DFT results

At the r2SCAN+D3(BJ)-ATM level, a Cu_Ag center in AgLa₅Mg₄ in #123 (substitution level 1/4) shows a N(E) within ~0.4 eV of EF of 0.994 states/eV per atom.